DFT results

ZrPd7Sn2 in I4/mmm, No. 139 | r²SCAN | electric field gradient (EFG) Vzz at zirconium nuclei: -1.16 ×10²¹ V/m² | Zr quadrupolar asymmetry parameter ηQ: 0.00 | Zr quadrupolar coupling constant CQ (absolute value): 4.95 MHz | highest zero-field quadrupole resonance frequency of the Zr nuclei: 1.48 MHz | electric field gradient (EFG) Vzz at tin nuclei: -7.66 ×10²¹ V/m² | Sn quadrupolar asymmetry parameter ηQ: 0.00
CsMnIn2Cl5 in I4/mcm | r²SCAN+U+rVV10 | electric field gradient (EFG) Vzz at cesium nuclei: -0.52 ×10²¹ V/m² | Cs quadrupolar asymmetry parameter ηQ: 0.00 | Cs quadrupolar coupling constant CQ (absolute value): 0.043 MHz | highest zero-field quadrupole resonance frequency of the Cs nuclei: 0.009 MHz | electric field gradient (EFG) Vzz at manganese nuclei: -1.77 ×10²¹ V/m² | Mn quadrupolar asymmetry parameter ηQ: 0.00
Nb12NiGa3 in Pmmm, No. 47 | r²SCAN | electric field gradient (EFG) Vzz at nickel nuclei: 0.01 ×10²¹ V/m²
Ba8PdP2 in C2/m, No. 12 | r²SCAN | electric field gradient (EFG) Vzz at phosphorus nuclei: 2.06 ×10²¹ V/m² | P quadrupolar asymmetry parameter ηQ: 0.10
ZrAgZn in P-6m2 | r²SCAN | electric field gradient (EFG) Vzz at zirconium nuclei: 1.82 ×10²¹ V/m² | Zr quadrupolar asymmetry parameter ηQ: 0.00 | Zr quadrupolar coupling constant CQ (absolute value): 7.76 MHz | highest zero-field quadrupole resonance frequency of the Zr nuclei: 2.33 MHz | electric field gradient (EFG) Vzz at silver nuclei: 7.26 ×10²¹ V/m² | Ag quadrupolar asymmetry parameter ηQ: 0.00
CrPS4 in P-1, No. 2 | r²SCAN+rVV10 | electric field gradient (EFG) Vzz at chromium nuclei: 0.82 ×10²¹ V/m² | Cr quadrupolar asymmetry parameter ηQ: 0.22 | Cr quadrupolar coupling constant CQ (absolute value): 2.96 MHz | highest zero-field quadrupole resonance frequency of the Cr nuclei: 1.49 MHz | electric field gradient (EFG) Vzz at phosphorus nuclei: -3.27 ×10²¹ V/m² | P quadrupolar asymmetry parameter ηQ: 0.42
Sr3Ag2Bi3 in Cmcm, No. 63 | r²SCAN+rVV10 | electric field gradient (EFG) Vzz at silver nuclei: 5.10 ×10²¹ V/m² | Ag quadrupolar asymmetry parameter ηQ: 0.23
BaY2F8 in I-42m, No. 121 | r²SCAN | electric field gradient (EFG) Vzz at barium nuclei: 4.46 ×10²¹ V/m² | Ba quadrupolar asymmetry parameter ηQ: 0.00 | Ba quadrupolar coupling constant CQ (absolute value): 25.5 MHz | highest zero-field quadrupole resonance frequency of the Ba nuclei: 12.7 MHz | electric field gradient (EFG) Vzz at yttrium nuclei: 5.10 ×10²¹ V/m² | Y quadrupolar asymmetry parameter ηQ: 0.93
MgAuZn in P-62m, No. 189 | r²SCAN | electric field gradient (EFG) Vzz at magnesium nuclei: 0.44 ×10²¹ V/m² | Mg quadrupolar asymmetry parameter ηQ: 0.58 | Mg quadrupolar coupling constant CQ (absolute value): 2.11 MHz | highest zero-field quadrupole resonance frequency of the Mg nuclei: 0.600 MHz | electric field gradient (EFG) Vzz at zinc nuclei: -2.38 ×10²¹ V/m² | Zn quadrupolar asymmetry parameter ηQ: 0.33
Ba4Bi2O in I4/mmm | r²SCAN+rVV10 | electric field gradient (EFG) Vzz at bismuth nuclei: -9.70 ×10²¹ V/m² | Bi quadrupolar asymmetry parameter ηQ: 0.00 | Bi quadrupolar coupling constant CQ (absolute value): 99.0 MHz | highest zero-field quadrupole resonance frequency of the Bi nuclei: 16.5 MHz | electric field gradient (EFG) Vzz at oxygen nuclei: 4.96 ×10²¹ V/m² | O quadrupolar asymmetry parameter ηQ: 0.00
BaNiCuAs2 in I-4m2, No. 119 | r²SCAN | electric field gradient (EFG) Vzz at barium nuclei: -2.50 ×10²¹ V/m² | Ba quadrupolar asymmetry parameter ηQ: 0.00 | Ba quadrupolar coupling constant CQ (absolute value): 14.3 MHz | highest zero-field quadrupole resonance frequency of the Ba nuclei: 7.13 MHz | electric field gradient (EFG) Vzz at nickel nuclei: 0.98 ×10²¹ V/m² | Ni quadrupolar asymmetry parameter ηQ: 0.00
MgIrGa4 in Pmma | r²SCAN | electric field gradient (EFG) Vzz at magnesium nuclei: -2.17 ×10²¹ V/m² | Mg quadrupolar asymmetry parameter ηQ: 0.48 | Mg quadrupolar coupling constant CQ (absolute value): 10.4 MHz | highest zero-field quadrupole resonance frequency of the Mg nuclei: 3.00 MHz
Nd3CBr5 in P-1, No. 2 | r²SCAN+rVV10 | electric field gradient (EFG) Vzz at carbon nuclei: -2.44 ×10²¹ V/m² | C quadrupolar asymmetry parameter ηQ: 0.01
Nb5VIr2 in P-4m2, No. 115 | r²SCAN | electric field gradient (EFG) Vzz at vanadium nuclei: -0.85 ×10²¹ V/m² | V quadrupolar asymmetry parameter ηQ: 0.00 | V quadrupolar coupling constant CQ (absolute value): 1.07 MHz | highest zero-field quadrupole resonance frequency of the V nuclei: 0.230 MHz
YMg7Ni5 in Imm2, No. 44 | r²SCAN | electric field gradient (EFG) Vzz at yttrium nuclei: -2.33 ×10²¹ V/m² | Y quadrupolar asymmetry parameter ηQ: 0.71
ScHf5Zn6 in Immm, No. 71 | r²SCAN | electric field gradient (EFG) Vzz at scandium nuclei: -0.40 ×10²¹ V/m² | Sc quadrupolar asymmetry parameter ηQ: 0.57 | Sc quadrupolar coupling constant CQ (absolute value): 2.14 MHz | highest zero-field quadrupole resonance frequency of the Sc nuclei: 0.443 MHz
Na2AlUS5 in Cmc21, No. 36 | r²SCAN | electric field gradient (EFG) Vzz at aluminum nuclei: -3.43 ×10²¹ V/m² | Al quadrupolar asymmetry parameter ηQ: 0.28 | Al quadrupolar coupling constant CQ (absolute value): 12.2 MHz | highest zero-field quadrupole resonance frequency of the Al nuclei: 3.60 MHz
Rb3Cd2Cl4F3 in Imm2, No. 44 | r²SCAN+rVV10 | electric field gradient (EFG) Vzz at cadmium nuclei: 4.28 ×10²¹ V/m² | Cd quadrupolar asymmetry parameter ηQ: 0.58
Cd2PbAs2 in P-3m1, No. 164 | r²SCAN+rVV10 | electric field gradient (EFG) Vzz at cadmium nuclei: 2.18 ×10²¹ V/m² | Cd quadrupolar asymmetry parameter ηQ: 0.00 | electric field gradient (EFG) Vzz at lead nuclei: 4.28 ×10²¹ V/m² | Pb quadrupolar asymmetry parameter ηQ: 0.00 | electric field gradient (EFG) Vzz at arsenic nuclei: -0.05 ×10²¹ V/m² | As quadrupolar asymmetry parameter ηQ: 0.00
Fe2TiGa in P4/mmm | r²SCAN | electric field gradient (EFG) Vzz at iron nuclei: -2.42 ×10²¹ V/m² | Fe quadrupolar asymmetry parameter ηQ: 0.28 | electric field gradient (EFG) Vzz at titanium nuclei: -0.19 ×10²¹ V/m² | Ti quadrupolar asymmetry parameter ηQ: 0.00 | Ti quadrupolar coupling constant CQ (absolute value): 1.11 MHz | highest zero-field quadrupole resonance frequency of the Ti nuclei: 0.238 MHz
CsAuPSeS2 in C2/m | r²SCAN+rVV10 | electric field gradient (EFG) Vzz at selenium nuclei: 50.7 ×10²¹ V/m² | Se quadrupolar asymmetry parameter ηQ: 0.18 | electric field gradient (EFG) Vzz at sulfur nuclei: 17.3 ×10²¹ V/m² | S quadrupolar asymmetry parameter ηQ: 0.95 | S quadrupolar coupling constant CQ (absolute value): 29.0 MHz | highest zero-field quadrupole resonance frequency of the S nuclei: 16.5 MHz
cubic LaCuO3 | r²SCAN | electric field gradient (EFG) Vzz at lanthanum nuclei: 0.00 ×10²¹ V/m² | electric field gradient (EFG) Vzz at oxygen nuclei: 11.9 ×10²¹ V/m² | O quadrupolar asymmetry parameter ηQ: 0.00 | O quadrupolar coupling constant CQ (absolute value): 7.36 MHz | highest zero-field quadrupole resonance frequency of the O nuclei: 2.21 MHz
La2Mg16Al in R3m, No. 160 | r²SCAN | electric field gradient (EFG) Vzz at aluminum nuclei: -1.47 ×10²¹ V/m² | Al quadrupolar asymmetry parameter ηQ: 0.00 | Al quadrupolar coupling constant CQ (absolute value): 5.20 MHz | highest zero-field quadrupole resonance frequency of the Al nuclei: 1.56 MHz
CsCd4As3 in R-3m, No. 166 | r²SCAN+rVV10 | electric field gradient (EFG) Vzz at cesium nuclei: -10.5 ×10²¹ V/m² | Cs quadrupolar asymmetry parameter ηQ: 0.00 | Cs quadrupolar coupling constant CQ (absolute value): 0.869 MHz | highest zero-field quadrupole resonance frequency of the Cs nuclei: 0.186 MHz